r2SCAN+U gives Co2ClF3 (space group R-3m) a density ρ of 3.75 g/cm³.
r2SCAN+D4 gives Y2Cu2SeS3 (space group P-1) a density ρ of 5.27 g/cm³ and a formation energy with respect to competing phases of 5 meV per atom.
optB86b-vdW gives Cs3TlTeS (space group Pmn21) a density ρ of 5.26 g/cm³ and a formation energy with respect to competing phases of 23 meV per atom.
r²SCAN predicts that LaThB4C4 (space group P4/m) has a density ρ of 6.76 g/cm³, a formation energy with respect to competing phases of 11 meV per atom, an E_coh of 7.00 eV per atom and a DOS at the Fermi level of 0.25 per eV per atom.
r²SCAN predicts that SrGe6 (space group Cmcm) has a density ρ of 5.32 g/cm³, a formation energy with respect to competing phases of 111 meV per atom, an E_coh of 3.72 eV per atom and a DOS at the Fermi level of 0.22 per eV per atom.
r²SCAN gives MnCo3P2 (space group Pmn2_1) a density ρ of 7.35 g/cm³, a formation energy with respect to competing phases of 25 meV per atom, an E_coh of 4.55 eV per atom and a DOS at the Fermi level of 0.51 per eV per atom.
r2SCAN+U predicts that WMoO3 (space group R3c) has a density ρ of 9.08 g/cm³ and a formation energy with respect to competing phases of 169 meV per atom.
r²SCAN predicts that TlCuZrS3 (space group Cmcm) (NM calculation) has a density ρ of 5.81 g/cm³ and an E_coh of 4.60 eV per atom.
r2SCAN+rVV10 gives KNiCl3 (space group Imma) a density ρ of 3.14 g/cm³, a formation energy with respect to competing phases of 29 meV per atom and an E_coh of 3.53 eV per atom.
r2SCAN+rVV10 gives Ba4AsCl5 (space group Immm) a density ρ of 3.71 g/cm³, a formation energy with respect to competing phases of 50 meV per atom and an E_coh of 4.43 eV per atom.
r²SCAN predicts that Cs12Cu11O12 (space group C2) has a density ρ of 4.56 g/cm³, a formation energy with respect to competing phases of 26 meV per atom and an E_coh of 3.49 eV per atom.
r²SCAN predicts that ceria (CeO2) (space group Fm-3m) has a density ρ of 7.11 g/cm³, a formation energy with respect to competing phases of -129 meV per atom and an E_coh of 6.94 eV per atom. In experiments on CeO2 (Fm-3m), the density is 7.26 g/cm³.
r²SCAN predicts that lithium tetrathiophosphate (space group Pna2_1) has a density ρ of 1.84 g/cm³, a formation energy with respect to competing phases of 6 meV per atom and an E_coh of 3.57 eV per atom.
r²SCAN gives Zr2W3B14 (space group P-6m2) a density ρ of 8.60 g/cm³, an E_coh of 6.88 eV per atom and a DOS at the Fermi level of 0.172 per eV per atom.
r²SCAN gives CsAgH2 (space group Immm) a density ρ of 4.42 g/cm³, a formation energy with respect to competing phases of 7 meV per atom and an E_coh of 2.18 eV per atom.
r²SCAN gives YSnBr (space group P4/nmm) a density ρ of 5.98 g/cm³, an E_coh of 4.13 eV per atom and a DOS at the Fermi level of 0.18 per eV per atom.
r²SCAN gives Pd3Be (space group Pnma) a density ρ of 10.37 g/cm³, a formation energy with respect to competing phases of 25 meV per atom, an E_coh of 4.38 eV per atom and a DOS at the Fermi level of 0.32 per eV per atom.
r2SCAN+rVV10 predicts that RbRhP (space group P4/nmm) has a density ρ of 4.25 g/cm³, a formation energy with respect to competing phases of -2 meV per atom, an E_coh of 4.10 eV per atom and a DOS at the Fermi level of 0.51 per eV per atom.
r2SCAN+rVV10 gives SrAgBi (space group P4/nmm) a density ρ of 7.65 g/cm³, a formation energy with respect to competing phases of 34 meV per atom, an E_coh of 3.23 eV per atom and a DOS at the Fermi level of 0.04 per eV per atom.
r2SCAN+U gives Rb2Co2O5 (space group C2/m) a density ρ of 4.44 g/cm³ and a DOS at the Fermi level of 0.17 per eV per atom.
rev-vdW-DF2 predicts that Ge2SeS (space group Pmc2_1) has a density ρ of 4.70 g/cm³.
r2SCAN+rVV10 gives metatelluric acid (space group P2_1/c) a density ρ of 4.81 g/cm³, a formation energy with respect to competing phases of 14 meV per atom and an E_coh of 3.69 eV per atom.
r²SCAN predicts that Li2MgH4 (space group Fd-3m) has a density ρ of 1.05 g/cm³ and a formation energy with respect to competing phases of 36 meV per atom.
r²SCAN predicts that SrNi2Si (space group Pmmn) has a density ρ of 5.28 g/cm³, a formation energy with respect to competing phases of -51 meV per atom, an E_coh of 4.45 eV per atom and a DOS at the Fermi level of 0.33 per eV per atom.
r²SCAN predicts that KCuMoS4 (space group C2) has a density ρ of 3.09 g/cm³ and an E_coh of 4.01 eV per atom.
r2SCAN+rVV10 gives KMn2SbO (space group I4mm) a density ρ of 4.44 g/cm³, an E_coh of 3.54 eV per atom and a DOS at the Fermi level of 0.152 per eV per atom.
GGA-PBEsol predicts that clausthalite (lead monoselenide) (-2% uniaxial strain parallel to [001]) has a density ρ of 8.504 g/cm³, an average distance from each atom to its closest neighbor of 2.991 Å, a minimum first-shell distance around Pb of 2.991 Å, a largest Pb–ligand distance in the first coordination shell of 3.057 Å and a strain averaged over the two transverse directions of 0.155 %. Measurements on unstrained PbSe (clausthalite, cubic, Fm-3m) find a density of 8.1 g/cm³ (single crystal).
r2SCAN+U predicts that MnHfO3 (space group R3c) has a density ρ of 7.76 g/cm³ and a formation energy with respect to competing phases of 15 meV per atom.
r²SCAN predicts that CsGaS2-mC16 (space group C2/c) has a density ρ of 3.51 g/cm³, a formation energy with respect to competing phases of 12 meV per atom and an E_coh of 3.61 eV per atom.
r²SCAN gives KCdAs (space group P-6m2) a density ρ of 4.12 g/cm³, a formation energy with respect to competing phases of 37 meV per atom and an E_coh of 2.12 eV per atom.
GGA-PBE predicts that W3BP2 (space group Cmcm) has a density ρ of 13.01 g/cm³, a formation energy with respect to competing phases of 100 meV per atom, an E_coh of 6.70 eV per atom and a DOS at the Fermi level of 0.40 per eV per atom.
GGA-PBEsol gives BaCd (space group Pm-3m) a density ρ of 5.816 g/cm³, an average distance from each atom to its closest neighbor of 3.591 Å, an a-axis lattice constant of 4.147 Å and an average Cd-site bond length (8 nearest neighbors) of 3.591 Å. In the lab, BaCd (Pm-3m) shows a = 4.213 Å (B2).